ScInO₃ [P6₃/mmc]; r²SCAN; √⟨u²⟩ per Cartesian component for Sc at 298 K: 0.066 Å; √⟨u²⟩ per Cartesian component for In at 298 K: 0.069 Å; √⟨u²⟩ per Cartesian component for O at 298 K: 0.079 Å
CdSb-type zinc monoarsenide; r²SCAN; √⟨u²⟩ per Cartesian component for Zn at 298 K: 0.111 Å; √⟨u²⟩ per Cartesian component for As at 298 K: 0.087 Å
Ca₅SnSe₆ [C2/m]; r2SCAN+rVV10; √⟨u²⟩ per Cartesian component for Ca at 298 K: 0.100 Å; √⟨u²⟩ per Cartesian component for Sn at 298 K: 0.110 Å; √⟨u²⟩ per Cartesian component for Se at 298 K: 0.096 Å
Pd₂In₃ [P3̄m1]; r²SCAN; √⟨u²⟩ per Cartesian component for Pd at 298 K: 0.091 Å; √⟨u²⟩ per Cartesian component for In at 298 K: 0.094 Å